r²SCAN gives Y2MgAu2 (#127) a number of electrons in occupied 4d states per Y atom of 2.3, a DOS-weighted average of E − E_F over occupied Y 4d states of -2.24 eV, a number of electrons in occupied 5d states per Au atom of 9.6 and a DOS-weighted average of E − E_F over occupied Au 5d states of -5.15 eV.
LDA gives a (11-20)-oriented NiAs-type cobalt monoantimonide surface (#194) (3.8 Å film) (remark: doubtful: it includes the strain energy of another functional's geometry) a surface formation energy of 1.37 J/m².
r²SCAN gives Mg4AuGe (P4/mmm) an EFG V_zz (Mg) of -0.10 ×10²¹ V/m², an EFG asymmetry parameter η at the Mg site of 0.66, a Mg quadrupolar coupling magnitude of 0.497 MHz, a max. NQR freq. (Mg) of 0.139 MHz, an EFG V_zz (Ge) of 2.51 ×10²¹ V/m² and an EFG asymmetry parameter η at the Ge site of 0.00.
HSE predicts that Pd3Zn (Pm-3m) has a theoretical E_gap of 0.00 eV.